Simulation summary

r2SCAN meta-GGA gives cubic NiF3 (Pm-3m) a bulk modulus of 119 GPa. r2SCAN+rVV10 shifted to the HSE06 gap gives monoclinic Hg11Ga4P4Cl16 (C2/m) a refractive index at 589 nm (along b) of 2.12, a refractive index at 589 nm (at 5° from a) of 2.15 and a refractive index at 589 nm (nearly perpendicular to the ab plane) of 2.70. When TiB (Pnma) is measured, the formation enthalpy is -38.3 kcal/mol (298 K, high-temperature equilibrium). r2SCAN+rVV10 predicts that orthorhombic TiB (Pnma) has an energy of formation of -0.91 eV per atom. PBEsol+DMFT predicts that tetragonal MnSn2 (I4/mcm) has a largest lasting moment of a d shell in the paramagnet of 2.845 μB and a largest instantaneous moment of a d shell of 3.183 μB.